Q: What does r²SCAN+rVV10 give for Sr2BiGaSe5 (Cmc21) (at 600 K)?
A: The κL along a is 1.2 W/m-K, the b-axis lattice thermal conductivity is 0.46 W/m-K and the κL,c is 0.56 W/m-K.

Q: What does r²SCAN+rVV10 give for LaBaAs2Se6 (P21/c, monoclinic)?
A: The m*_DOS (electrons) is 1.6 m_e, the Nc at 300 K is 5.1e+19 per cm³, the energy distance from the lowest conduction band to the next is 0.00 eV, the mh is 1.3 m_e, the hole density-of-states effective mass is 1.7 m_e and the effective density of states in the valence band at 300 K is 5.7e+19 per cm³.

Task: estimate the DFT-r2SCAN result for CrLi3H6 (R-3c, rhombohedral).
Answer: average Bader volume of Li 3.7 Å³, average Bader volume of Cr 11.4 Å³ and average Bader volume of H 11.2 Å³

Task: estimate the the Bethe-Salpeter equation for an X-ray absorption spectrum (on r²SCAN's bands) result for La2Si3O9 (P-1) (element: O) (remark: at one of O's 9 sites).
Answer: O K-edge XANES first-peak cross section (BSE) 0.57 Mb

Task: estimate the DFT-r2SCAN result for TiNbSi (Pnma).
Answer: shear modulus G 81.7 GPa, elastic modulus 210 GPa, Poisson's coefficient ν 0.28, mass density 5.74 g/cm3, bulk modulus under hydrostatic loading 161 GPa and universal anisotropy factor AU 0.56

Q: What does vdW-DF2 give for Mn2LuSb2 (P-3m1, trigonal)?
A: The calculated electronic band gap is 0.0 eV.

Q: What does DFT-HSE06 give for Sr7W5O22 (P-1)?
A: The calculated direct gap Eg^dir is 4.21 eV and the mass density is 5.79 g/cm3.

Q: What does DFT-r2SCAN give for W3Lu2O12 (C2/c, monoclinic)?
A: The stiffness coefficient c46 is 1.1 GPa.